Calculated properties

tetragonal ordered LaNi2Ge1.5Si0.5 (P-4m2) / r2SCAN (remark: metallic, and in good metals electrons carry most of the heat) / Pugh's ductility index (B/G) 2.23 / vl 5.11 km/s / vt 2.71 km/s / mean sound velocity vm 3.03 km/s / characteristic Debye temperature Θ 352 K / minimal lattice thermal conductivity (k_min) 0.89 W/m-K
tetragonal LaRu2Zn2C (P4/mmm) / r2SCAN / L* 75 / a* 0.00 / CIELAB b* 2 / C* (CIELAB color) 2
cubic K4NaMg3F12 (Im-3m) / HSE06 / largest sphere-integrated F moment magnitude 0.10 Bohr magnetons
Cu2HgSnTe3Se (Cm) / r2SCAN+rVV10 / elastic stiffness constant C11 85.3 GPa / elastic stiffness constant C12 29.7 GPa / elastic stiffness constant C13 46.6 GPa / elastic stiffness constant C22 87.6 GPa / elastic stiffness constant C23 46.1 GPa / elastic stiffness constant C33 71.2 GPa
double perovskite Ba2CdWO6 (Fm-3m) / vdW-DF3-opt2 / calculated Eg^dir 3.247 eV
rhombohedral Au3In3Sb (R-3) / r2SCAN / 5d-projected electron count per Au site in the occupied bands 9.6 / barycentre of the filled part of the Au 5d band referenced to the Fermi energy -4.96 eV / 5s-projected electron count per In site in the occupied bands 1.4 / barycentre of the filled part of the In 5s band referenced to the Fermi energy -5.12 eV / 5p-projected electron count per In site in the occupied bands 1.8 / barycentre of the filled part of the In 5p band referenced to the Fermi energy -3.68 eV
cubic PaBe13 (Fm-3c) / r2SCAN / L* 77 / a* 0.00 / CIELAB b* -2 / C* (CIELAB color) 2
orthorhombic Cs3AuSi4 (Pmmn), T = 300 K / r2SCAN / phonon thermal conductivity 0.54 W/m-K / lattice thermal conductivity without isotope scattering 0.54 W/m-K / phonon thermal conductivity for a grain size of 100 nm 0.43 W/m-K / lattice contribution to the thermal diffusivity 0.49 mm²/s / CV per unit volume 1.09 MJ/(m³ K) / specific-heat-weighted anharmonic phonon linewidth in percent of frequency 4.6
orthorhombic CaIrIn3Ga (Pmma) / r2SCAN / density of states at the Fermi level 0.19 per eV per atom
cubic CsAlO2 (Fd-3m) / r2SCAN / 1D u_rms(Cs) at 0 K 0.046 Å / 1D u_rms(Al) at 0 K 0.043 Å / 1D u_rms(O) at 0 K 0.068 Å
triclinic CuAlBrCl3 (P1) / r2SCAN+rVV10 / electron DOS effective mass 0.40 m₀ / 300 K effective density of conduction-band states NC 6.4e+18 per cm³ / splitting between the lowest and second-lowest conduction bands 1.23 eV / effective mass (holes) 13 m₀ / density-of-states mass md* for holes 12 m₀ / VB effective density of states at 300 K 1e+21 per cm³
monoclinic ordered Mg0.5Cd0.5Te0.5Se0.5 (Cc) / r2SCAN+rVV10 / 1D u_rms(Mg) at 298 K 0.137 Å / 1D u_rms(Cd) at 298 K 0.147 Å / 1D u_rms(Te) at 298 K 0.128 Å / 1D u_rms(Se) at 298 K 0.125 Å
triclinic C24H26Cl2CoN4O16 (P-1) / r2SCAN+rVV10 shifted to the HSE06 gap / long-wavelength limit of the optical refractive index n∞ 1.79 / high-frequency relative permittivity 3.21 / real part of the complex refractive index at 589 nm 1.86 / optical anisotropy Δn in the long-wavelength limit 0.251 / 589 nm birefringence 0.287 / Abbe number Vd 11
trigonal LiAgTeCl6 (P-31c) / HSE06 / calculated band gap Eg 3.07 eV
Ba2CaWO6 (Fm-3m), electrons / HSE06 + spin-orbit coupling / largest ratio of power factor to scattering time at 300 K 16 ×10¹⁰ W/(m K² s) / largest ratio of power factor to scattering time at 600 K 45 ×10¹⁰ W/(m K² s) / largest ratio of power factor to scattering time at 900 K 66 ×10¹⁰ W/(m K² s)
VCrNi6 (Amm2) / r2SCAN / total magnetic moment per atom 0.61 μB per atom